We ran DFT-r2SCAN on RbCuS (space group I4/mmm, No. 139) and found that its mean electronic dielectric constant ε∞ is 3.288, its orientationally averaged refractive index in the long-wavelength limit is 1.813 and its double refraction (ne − no) is -0.215. We ran DFT-PBEsol on Pb₂SnMgSe₄ (space group Pm, No. 6) (remark: doubtful) and found that its mean electronic dielectric constant ε∞ is 10.31 and its orientationally averaged refractive index in the long-wavelength limit is 3.211. When BeZn₂CdSeTe₃ (space group Pm, No. 6) (pressurized to 4 GPa) is calculated with DFT-PBEsol (remark: doubtful), the mean electronic dielectric constant ε∞ is 8.315 and the orientationally averaged refractive index in the long-wavelength limit is 2.884. When TiAuIn (space group F4̄3m, No. 216) is calculated with DFT-PBEsol (remark: doubtful), the mean electronic dielectric constant ε∞ is 26.98, the average lattice thermal conductivity at 300 K is 13.48 W/m-K, the isotropic average of the lattice thermal conductivity tensor at 300 K in the absence of isotopic disorder is 13.54 W/m-K and the orientationally averaged refractive index in the long-wavelength limit is 5.195. When Cd2SnZn2Te5 (space group Imm2) is calculated with DFT-PBEsol (remark: doubtful), the mean electronic dielectric constant ε∞ is 10.13 and the orientationally averaged refractive index in the long-wavelength limit is 3.183. When Ca₂SnTe₃ (space group Immm, No. 71) (+2% uniaxial strain parallel to [010]) is calculated with DFT-PBEsol (remark: doubtful), the mean electronic dielectric constant ε∞ is 11.99 and the orientationally averaged refractive index in the long-wavelength limit is 3.462. We ran r2SCAN+D3(BJ)-ATM on anatase titania ([001], [100] shear strain component = +1.5%) and found that its mean electronic dielectric constant ε∞ is 6.010 and its orientationally averaged refractive index in the long-wavelength limit is 2.451. When unstrained TiO2 (anatase, I41/amd) is measured, the electronic permittivity is 6.25 (at 600 nm) and the refractive index is 2.49. We ran DFT-r2SCAN on NaPS2 (space group C2/c) (on the lattice of NaAsS2) (remark: doubtful) and found that its mean electronic dielectric constant ε∞ is 6.831 and its orientationally averaged refractive index in the long-wavelength limit is 2.614. We ran DFT (LDA) on MgGa2GeN4 (space group Pmm2) (remark: doubtful) and found that its mean electronic dielectric constant ε∞ is 5.630 and its orientationally averaged refractive index in the long-wavelength limit is 2.373. We ran DFT-PBEsol on RbKNaSb (space group F4̄3m, No. 216) (remark: doubtful) and found that its mean electronic dielectric constant ε∞ is 8.055 and its orientationally averaged refractive index in the long-wavelength limit is 2.838. When In₃GaTeS₃ (space group Pm, No. 6) (+1.5% equibiaxial strain in (001), other strain components zero) is calculated with DFT-PBEsol (remark: doubtful), the mean electronic dielectric constant ε∞ is 12.34 and the orientationally averaged refractive index in the long-wavelength limit is 3.513. When BaAu₂O₂ (space group I4₁/amd, No. 141) is calculated with DFT-PBEsol, the mean electronic dielectric constant ε∞ is 6.884 and the orientationally averaged refractive index in the long-wavelength limit is 2.624. We ran DFT-PBEsol on Rb₂Mg₂AsSb (space group P4mm, No. 99) (remark: doubtful) and found that its mean electronic dielectric constant ε∞ is 7.628, its average lattice thermal conductivity at 300 K is 2.185 W/m-K, its κ_lat ⊥ c at 300 K is 2.843 W/m-K, its κL,c(300 K) is 0.870 W/m-K, its isotropic average of the lattice thermal conductivity tensor at 300 K in the absence of isotopic disorder is 2.215 W/m-K and its orientationally averaged refractive index in the long-wavelength limit is 2.762. When Na₂CuAg₃Cl₆ (space group C2, No. 5) is calculated with DFT-PBEsol (remark: doubtful), the mean electronic dielectric constant ε∞ is 3.568 and the orientationally averaged refractive index in the long-wavelength limit is 1.889. When Hf₂TiO₆ (space group C2/m, No. 12) is calculated with DFT-PBEsol, the mean electronic dielectric constant ε∞ is 4.650 and the orientationally averaged refractive index in the long-wavelength limit is 2.156. When CsKO2 (space group C2/c) is calculated with DFT (LDA), the mean electronic dielectric constant ε∞ is 3.064 and the orientationally averaged refractive index in the long-wavelength limit is 1.750. We ran DFT-PBEsol on Mg₃BiClI₂ (space group Pm, No. 6) (remark: doubtful) and found that its mean electronic dielectric constant ε∞ is 5.492 and its orientationally averaged refractive index in the long-wavelength limit is 2.344. When Sr₂Bi₂S₅ (space group C2/m, No. 12) is calculated with r2SCAN+D3(BJ)-ATM, the mean electronic dielectric constant ε∞ is 8.267 and the orientationally averaged refractive index in the long-wavelength limit is 2.875. When BeGa₂Te₃Se (space group P1, No. 1) is calculated with DFT-PBEsol (remark: doubtful), the mean electronic dielectric constant ε∞ is 10.20 and the orientationally averaged refractive index in the long-wavelength limit is 3.194. We ran DFT-PBEsol on InAl4Sb5 (space group I-4) (remark: doubtful) and found that its mean electronic dielectric constant ε∞ is 12.77, its average lattice thermal conductivity at 300 K is 16.18 W/m-K, its κ_lat ⊥ c at 300 K is 16.51 W/m-K, its κL,c(300 K) is 15.54 W/m-K, its isotropic average of the lattice thermal conductivity tensor at 300 K in the absence of isotopic disorder is 16.32 W/m-K and its orientationally averaged refractive index in the long-wavelength limit is 3.574. We ran DFT-PBEsol on FrTlI₂ (space group R3̄m, No. 166) and found that its mean electronic dielectric constant ε∞ is 4.130, its orientationally averaged refractive index in the long-wavelength limit is 2.032 and its double refraction (ne − no) is -0.089. When SrAlInSnO₆ (space group R3, No. 146) is calculated with DFT (LDA), the mean electronic dielectric constant ε∞ is 4.199, the orientationally averaged refractive index in the long-wavelength limit is 2.049 and the double refraction (ne − no) is -0.013. When SrAlGaB₂O₇ (space group R3, No. 146) is calculated with DFT-r2SCAN, the mean electronic dielectric constant ε∞ is 2.447, the orientationally averaged refractive index in the long-wavelength limit is 1.564 and the double refraction (ne − no) is -0.059. We ran DFT-PBEsol on Y₂ScInN₄ (space group Pmmm, No. 47) (remark: doubtful) and found that its mean electronic dielectric constant ε∞ is 10.65 and its orientationally averaged refractive index in the long-wavelength limit is 3.264. We ran DFT-PBEsol on half-Heusler ZrRhSb (remark: doubtful) and found that its mean electronic dielectric constant ε∞ is 16.33 and its orientationally averaged refractive index in the long-wavelength limit is 4.041. We ran DFT-PBEsol on Na2InGaH4 (space group Amm2) (+2.4% uniaxial strain along [001]) (remark: doubtful: two programs disagree under PBEsol) and found that its mean electronic dielectric constant ε∞ is 7.440 and its orientationally averaged refractive index in the long-wavelength limit is 2.728. We ran DFT-PBEsol on Cs2SrZn2Se4 (space group C2/m) and found that its mean electronic dielectric constant ε∞ is 5.202 and its orientationally averaged refractive index in the long-wavelength limit is 2.281. We ran DFT-PBEsol on CuAlGaS3Br (space group Cm) (+1.5% shear strain between [001] and [010]) (remark: doubtful) and found that its mean electronic dielectric constant ε∞ is 6.215 and its orientationally averaged refractive index in the long-wavelength limit is 2.493. We ran DFT-PBEsol on MgCd₂ZnTe₄ (space group I4̄, No. 82) (remark: doubtful) and found that its mean electronic dielectric constant ε∞ is 7.912, its average lattice thermal conductivity at 300 K is 4.884 W/m-K, its κ_lat ⊥ c at 300 K is 4.992 W/m-K, its κL,c(300 K) is 4.668 W/m-K, its isotropic average of the lattice thermal conductivity tensor at 300 K in the absence of isotopic disorder is 4.953 W/m-K and its orientationally averaged refractive index in the long-wavelength limit is 2.813.